{"formula": "C₂H₃P", "sg": "Cmc2₁, #36", "case": "at 4.5 gigapascals", "xc": "HSE06+BSE", "binding energy of the first direct exciton [eV]": 0.948, "refractive index at 589 nm including excitonic effects": 2.330}
{"formula": "IrO₂ (100) deposited on Ni₃C (011̄2)", "xc": "r2SCAN+rVV10", "separation work [J/m^2]": 3.18, "minimum distance across the interface d_min [Å]": 1.89, "work function difference (IrO₂ minus Ni₃C) [eV]": 1.41}
{"formula": "Sr₃TaAs₃O", "sg": "Pnma, #62", "xc": "r2SCAN+rVV10", "oxygen 2p occupation number per atom": 5.0, "occupied O 2p band centre relative to the VBM [eV]": -4.80}
{"formula": "ordered Zn₀.₂Cd₀.₈S", "sg": "I4̄, #82", "xc": "AK13", "conduction-band effective mass [mₑ]": 0.28}
{"formula": "Hf₂Ru₃Sb₂", "sg": "R3m, #160", "xc": "r2SCAN", "Hf root mean square displacement (1D RMSD) at 298 K [Å]": 0.059, "Ru root mean square displacement (1D RMSD) at 298 K [Å]": 0.057, "Sb root mean square displacement (1D RMSD) at 298 K [Å]": 0.060}
{"formula": "Au₂SCl₂", "sg": "P1̄, #2", "xc": "r2SCAN+rVV10", "energy above the hull (EAH) [meV per atom]": 0.0, "cohesive energy [eV/atom]": 2.97, "mass per unit volume [g/cm3]": 7.43, "E_form (SOC) [eV/atom]": -0.300}
{"formula": "LaMg₃ (111) deposited on Sc₃InN (100)", "xc": "r2SCAN+rVV10", "separation work [J/m^2]": 1.89, "minimum distance across the interface d_min [Å]": 2.62, "work function difference (LaMg₃ minus Sc₃InN) [eV]": -0.0898}
{"formula": "MoFeRhPt", "sg": "I-4m2", "xc": "r2SCAN", "remark": "metallic, and in good metals electrons carry most of the heat", "B/G": 1.98, "v_l [km s⁻¹]": 5.64, "transverse sound velocity [km s⁻¹]": 3.10, "average sound velocity [km s⁻¹]": 3.46, "θ_D [K]": 426, "κ_min [W/mK]": 1.1}
{"formula": "NaF (100)/TiO₂ (100) [P4₂/mnm] heterojunction", "xc": "r2SCAN+rVV10 with HSE06 band edges", "band offset VBM(NaF) − VBM(TiO₂) [eV]": -0.126, "band offset CBM(NaF) − CBM(TiO₂) [eV]": 5.34}
{"formula": "CaMg₂N₂", "sg": "P3̄m1, #164", "case": "(0001) slab", "xc": "r2SCAN", "E_surf [J/m^2]": 0.95}
{"formula": "CaCN₂", "sg": "R3̄m, #166", "case": "Ca-site Y, at the allowed chemical potentials that minimize its formation energy", "xc": "r2SCAN with HSE06 band edges", "remark": "further charges may be stable", "E_form at the VBM (q = +1) [eV]": -2.08, "E_form at the VBM (q = -1) [eV]": 5.91}
{"formula": "YPdBC", "sg": "P4/nmm", "xc": "r2SCAN", "electric field gradient V_zz at Y [×10²¹ V/m²]": -1.02, "quadrupole asymmetry parameter for yttrium": 0.00, "electric field gradient V_zz at Pd [×10²¹ V/m²]": 15.4, "quadrupole asymmetry parameter for palladium": 0.00, "Pd quadrupolar coupling constant C_Q (absolute value) [MHz]": 245, "highest Pd NQR frequency [MHz]": 73.6}
{"formula": "NiPtBi₆", "sg": "C2/m, #12", "xc": "r2SCAN+rVV10", "Ni 3d projected DOS at the Fermi level (states/eV per Ni atom)": 0.68, "Pt 5d projected DOS at the Fermi level (states/eV per Pt atom)": 0.36, "Bi 6s projected DOS at the Fermi level (states/eV per Bi atom)": 0.080, "Bi 6p projected DOS at the Fermi level (states/eV per Bi atom)": 0.45}
{"formula": "In₀.₃₇₅Al₀.₁₈₇₅Ga₀.₄₃₇₅As₀.₅₆₂₅Sb₀.₄₃₇₅/AlAs₀.₂₅Sb₀.₇₅ heterojunction on a (110) InP substrate", "xc": "HSE06 + spin-orbit coupling", "band offset CBM(AlAs₀.₂₅Sb₀.₇₅) − CBM(In₀.₃₇₅Al₀.₁₈₇₅Ga₀.₄₃₇₅As₀.₅₆₂₅Sb₀.₄₃₇₅) [eV]": 0.190, "band offset VBM(In₀.₃₇₅Al₀.₁₈₇₅Ga₀.₄₃₇₅As₀.₅₆₂₅Sb₀.₄₃₇₅) − VBM(AlAs₀.₂₅Sb₀.₇₅) [eV]": 0.130, "calculated band gap E_g of In₀.₃₇₅Al₀.₁₈₇₅Ga₀.₄₃₇₅As₀.₅₆₂₅Sb₀.₄₃₇₅ [eV]": 0.717, "calculated band gap E_g of AlAs₀.₂₅Sb₀.₇₅ [eV]": 1.037}
{"formula": "NaCuZrTe₃", "sg": "Pnma, #62", "case": "(100) slab, thickness t = 22.1 Å", "xc": "PBEsol", "E_surf [J/m^2]": 0.19}
{"formula": "KNaAgF₆", "sg": "C2, #5", "xc": "r2SCAN", "electric field gradient V_zz at K [×10²¹ V/m²]": -1.07, "quadrupole asymmetry parameter for potassium": 0.61, "K quadrupolar coupling constant C_Q (absolute value) [MHz]": 1.56, "highest K NQR frequency [MHz]": 0.829, "electric field gradient V_zz at Na [×10²¹ V/m²]": 0.86, "quadrupole asymmetry parameter for sodium": 0.30}
{"formula": "In0.75Al0.25As/In0.25Al0.75As0.875P0.125 on InP(001)", "xc": "HSE06 + spin-orbit coupling", "band offset CBM(In₀.₂₅Al₀.₇₅As₀.₈₇₅P₀.₁₂₅) − CBM(In₀.₇₅Al₀.₂₅As) [eV]": 0.561, "band offset VBM(In₀.₇₅Al₀.₂₅As) − VBM(In₀.₂₅Al₀.₇₅As₀.₈₇₅P₀.₁₂₅) [eV]": 0.267, "calculated band gap E_g of In₀.₇₅Al₀.₂₅As [eV]": 0.878, "calculated band gap E_g of In₀.₂₅Al₀.₇₅As₀.₈₇₅P₀.₁₂₅ [eV]": 1.707}
{"formula": "PtRuO₄", "sg": "Cmmm, #65", "xc": "r2SCAN", "electric field gradient V_zz at Ru [×10²¹ V/m²]": 14.5, "quadrupole asymmetry parameter for ruthenium": 0.15, "Ru quadrupolar coupling constant C_Q (absolute value) [MHz]": 161, "highest Ru NQR frequency [MHz]": 48.1}
{"formula": "SrLa₂Cu₂O₆", "sg": "I4/mmm, #139", "xc": "r2SCAN", "energy above the hull (EAH) [meV per atom]": 8, "cohesive energy [eV/atom]": 5.66, "mass per unit volume [g/cm3]": 6.65}
{"formula": "CuHg₂GaSe₄", "sg": "I4̄, #82", "xc": "r2SCAN+rVV10", "B/G": 3.10, "v_l [km s⁻¹]": 3.54, "transverse sound velocity [km s⁻¹]": 1.68, "average sound velocity [km s⁻¹]": 1.89, "θ_D [K]": 192, "κ_min [W/mK]": 0.45}
{"formula": "Mn₄NiPt₃", "sg": "I4/mmm, #139", "case": "(112) slab", "xc": "r2SCAN", "E_surf [J/m^2]": 2.12}
{"formula": "Na₂U₃S₈", "sg": "C2/m, #12", "xc": "r2SCAN+rVV10", "energy above the hull (EAH) [meV per atom]": 83, "cohesive energy [eV/atom]": 5.00, "mass per unit volume [g/cm3]": 4.78, "E_form (SOC) [eV/atom]": -1.568}
{"formula": "a-ZrMgLaON (24.7 at.% Zr, 12.5 at.% Mg, 6.1 at.% La, 28.4 at.% O and 28.4 at.% N)", "xc": "r2SCAN+rVV10", "remark": "a learned potential made the glass", "⟨Z*⟩ of La [e]": 4.25, "⟨Z*⟩ of Mg [e]": 2.10, "⟨Z*⟩ of N [e]": -3.22, "⟨Z*⟩ of O [e]": -2.61, "⟨Z*⟩ of Zr [e]": 4.60}
{"formula": "K₆OTe₂", "sg": "P3̄m1, #164", "xc": "r2SCAN+rVV10", "energy above the hull (EAH) [meV per atom]": 0.0, "cohesive energy [eV/atom]": 2.73, "mass per unit volume [g/cm3]": 2.93, "E_form (SOC) [eV/atom]": -1.236}